DFT results

Q: What does r2SCAN+rVV10 give for amorphous Si34Ga20Te30Se16 (remark: a learned potential made the glass)?
A: The optical relative permittivity ε_opt is 10.1 and the static dielectric constant κ is 13.4.

Q: What does r2SCAN+rVV10 give for 84.4SiO2-15.6La2O3 glass (mol%) (remark: a learned potential made the glass)?
A: The optical relative permittivity ε_opt is 2.74 and the static dielectric constant κ is 8.82.

Q: What does r2SCAN+rVV10 give for 94.7ZrO2-5.3La2O3 glass (mol%) (remark: a learned potential made the glass)?
A: The optical relative permittivity ε_opt is 4.73 and the static dielectric constant κ is 25.2.

Task: estimate the r2SCAN+rVV10 result for Si0.75Ba0.15Al0.1O1.4N0.267 glass (remark: a learned potential made the glass; the cells have voids).
Answer: optical relative permittivity ε_opt 2.63 and static dielectric constant κ 6.90

Q: What does r2SCAN+rVV10 give for Si0.55Al0.45O0.925N0.567 glass (remark: a learned potential made the glass)?
A: The optical relative permittivity ε_opt is 3.16 and the static dielectric constant κ is 7.84.

Q: What does r2SCAN+rVV10 give for Ge32Te50Se13S5 glass (remark: a learned potential made the glass)?
A: The optical relative permittivity ε_opt is 13.5 and the static dielectric constant κ is 26.7.

Q: What does r2SCAN+rVV10 give for amorphous Si35N33H21C11 at 2.658 g/cm³ (remark: a learned potential made the glass)?
A: The optical relative permittivity ε_opt is 4.59 and the static dielectric constant κ is 8.68.

Task: estimate the r2SCAN+rVV10 result for amorphous Ti76La24 oxide (remark: a learned potential made the glass).
Answer: optical relative permittivity ε_opt 5.00 and static dielectric constant κ 27.5